First-principles data

Compound, Symmetry, System, Method, Remark, Result
La₂Pt₃Ge, Pmm2, -, "Meep, on r2SCAN", -, wire-grid extinction ratio (ER) at λ = 365 nm 27.8 dB; wire grid polarizer transmission (365 nm) 65 %
BiOSe, I4/mmm, electrons, HSE06 with spin–orbit coupling, -, 900 K Seebeck coefficient when doped to 1e+18 carriers per cubic centimeter -380 μV/K; 900 K Seebeck coefficient when doped to 1e+19 carriers per cubic centimeter -406 μV/K; 900 K Seebeck coefficient when doped to 1e+20 carriers per cubic centimeter -222 μV/K; 900 K Seebeck coefficient when doped to 1e+21 carriers per cubic centimeter -74 μV/K
CuAl₂Se₃I, Cm, -, PBEsol, -, lowest Γ-point phonon frequency excluding acoustic modes (imaginary reported as negative) 37.17 cm⁻¹
Ag2ZnSnTe4, I-42m, -, r2SCAN+rVV10, -, interband part of Im ε(ω) at a photon energy of 0.5 eV 3.2; interband part of Im ε(ω) at a photon energy of 0.75 eV 4.1; interband part of Im ε(ω) at a photon energy of 1 eV 6.4; interband part of Im ε(ω) at a photon energy of 1.25 eV 4.6; interband part of Im ε(ω) at a photon energy of 1.5 eV 5.1; interband part of Im ε(ω) at a photon energy of 2 eV 4.0
F-43m AlSb(110) on Pna21 BiInO3(010), -, -, r2SCAN+rVV10 with HSE06 band edges, -, Ev(AlSb) - Ev(BiInO₃) 2.38 eV
SrCaGa, Pnma, -, r²SCAN, -, ħω_p 1.90 eV; RMS Fermi velocity 2.69 ×10⁵ m/s; ρλ 41.6 ×10⁻¹⁶ Ω m²; lowest free-carrier plasma energy 1.32 eV; maximum plasma frequency 2.57 eV; resistivity scaling figure of merit ρλ for the best axis 26.5 ×10⁻¹⁶ Ω m²
delafossite copper aluminum oxide, R3̄m, antisite aluminum on the copper sublattice, r2SCAN with HSE06 band edges, -, E(2+/+) - E_VBM 1.06 eV; E_CBM - E(2+/+) 2.42 eV; E(+/0) - E_VBM 1.82 eV; E_CBM - E(+/0) 1.66 eV; E(0/-) - E_VBM 3.06 eV; E_CBM - E(0/-) 0.42 eV
In7AlN4P4, P3m1, -, PET-OMat-S (machine-learned potential), -, lowest Γ-point phonon frequency excluding acoustic modes (imaginary reported as negative) 25.73 cm⁻¹
Pb₃SnTe₄, R3̄m, -, PBEsol, -, lowest Γ-point phonon frequency excluding acoustic modes (imaginary reported as negative) 39.16 cm⁻¹
Co₂Pt, Cmcm, -, r²SCAN, -, volume 12.4 Å^3/atom
YMgRh2, P4/mmm, -, r²SCAN, -, N(EF) 0.34 per eV per atom
CsTlMnCl₄, P2₁/m, (111̄) surface, r2SCAN+U+rVV10, -, surface energy γ 0.20 J m-2
Y₃InC₂, Cmcm, (010) surface, r²SCAN, -, work function φ 4.03 eV
CaMg3Zn3, P63/m, -, r²SCAN, -, Ca-3d N(EF) per eV per Ca atom 0.69; Zn-3d N(EF) per eV per Zn atom 0.005
americium(II) iodide (AmI₂), P2₁/c, "(001) surface, 7.6 Å film", HISS, -, calculated bandgap energy 2.19 eV
ordered Ta₀.₅Nb₀.₅S₂, Pm, -, r2SCAN+rVV10 shifted to the HSE06 gap, -, calculated energy difference ΔE (absorption onset minus band gap) 0.11 eV; optical absorption edge at 10 μm⁻¹ (direct transitions only) 0.68 eV; α at 589 nm (direct transitions only) 11 per μm; photovoltaic efficiency limit of a 0.5 μm film from direct optical transitions 14.5 %
Sc₉MgHf₂, P4/mmm, -, r²SCAN, "metallic, and in good metals electrons carry most of the heat", "B/G 1.90; longitudinal wave velocity 4.74 km s⁻¹; vt 2.64 km s⁻¹; mean sound speed 2.94 km s⁻¹; Debye temperature 303 K; κph,min 0.67 W m⁻¹ K⁻¹"
TbV₂Fe₁₀, Immm, -, r²SCAN, -, shear modulus G 73 GPa; E 185 GPa
Sr₂Ag(BO₃)₂, C2/m, -, r²SCAN, -, elastic constant C46 -3.2 GPa
C₁₃H₁₆N₄O₃, P1̄, -, r2SCAN+rVV10, -, hull distance 218 meV atom⁻¹; cohesive energy per atom 4.79 eV per atom; D_calc 1.44 g/cc
Mg₂CdZn₄O₇, R3m, "neutral antisite magnesium on the zinc sublattice (site 1 of 4), 42-atom cell, from the pure elements", OFR2, doubtful: it includes the strain energy of another functional's geometry, ΔEf -2.37 eV
KY3F10-type KYb₃F₁₀, -, -, r²SCAN, -, site-resolved magnetic moment (Yb) 0.97 μB
C₁₅H₁₃F, Cc, -, r2SCAN+rVV10, -, elastic constant C46 -1.7 GPa
NaAgTlPO₄, I4̄, -, WC, -, calculated bandgap energy 2.47 eV
melt-quenched amorphous Te₇₉Se₂₁, -, -, r2SCAN+rVV10, a learned potential made the glass, material density 5.59 g/cc
ScCuSnS₃, P2₁/m, "neutral helium interstitial, 36-atom cell", HSE06, "doubtful: the cells may differ in a second way, such as a distortion that only some of them made, so their differences needn't come from the stated change", calculated width of the largest electronic gap close to EF 1.875 eV; calculated HOMO-LUMO gap 1.875 eV
Rb₃NaAg₂H₆, P3̄m1, -, r²SCAN, -, Vzz at the H nucleus 0.62 ×10²¹ V/m²; ηQ(H) 0.17; magnitude of CQ(H) 0.043 MHz; highest H NQR frequency 0.034 MHz
AgZn₂GaS₄, I4̄2m, -, r²SCAN, -, E_form -0.80 eV per atom
Sc₆Pd₅Cu, Immm, -, r²SCAN, -, optical absorption per unit volume of a small spherical particle in water between 400 and 700 nm 31 μm²/μm³; optical absorption per unit volume of a small spherical particle in water between 700 and 1350 nm 6.4 μm²/μm³
Rb₃PaS₄, Cmmm, -, r2SCAN+rVV10, -, hull distance 43 meV atom⁻¹; cohesive energy per atom 4.38 eV per atom; D_calc 4.10 g/cc; DFT+SOC formation energy -1.683 eV per atom
RuAsP, Pmn2₁, -, r²SCAN, -, refractive index for polarisation parallel to the a-axis 4.020; nb 4.374; refractive index nc (E ∥ c) 4.562
Ruddlesden-Popper K₃Zn₂F₇, -, "potassium-site barium, site 2a at 0 0 0", r2SCAN with HSE06 band edges, further charges may be stable, number of unpaired electrons (q = +1) 0.00; number of unpaired electrons (q = 0) 1